| Compound | Space group | System | Theory | Minimum static SCPH frequency in the supercell at 600 K with a machine-learning interatomic potential [1/cm] | Static frequency of the softest cell-doubling mode at 600 K (SCPH, machine-learned potential) [1/cm] | Static frequency of the lowest-lying zone-centre optic mode at 600 K by SCPH with a machine-learning interatomic potential [1/cm] | Static frequency of the lowest Γ-point optical phonon, if polar, at 600 K from SCPH with a machine-learned potential [1/cm] | Lattice anharmonicity σ for thermal plus zero-point displacements at 600 K by SCPH with a machine-learning force field | SCPH atomic volume at 600 K using a machine learning interatomic potential [A^3/atom] |
|---|---|---|---|---|---|---|---|---|---|
| AuHgTe2Tl | Pnma, No. 62 | temperature: 600 | PET-OMat, anharmonic (SCPH), on a structure that the potential relaxed and DFT didn't | -16 | -10 | -11 | -11 | 0.65 | 33.68 |